Computed values

tetragonal Cd2GeSiP4 (I-4), at 600 K
functional: r2SCAN
median free path ℓ of the phonons that carry heat: 210 nm
thermal-conductivity-weighted median phonon group velocity: 2.7 km/s
median heat-carrier lifetime: 60 ps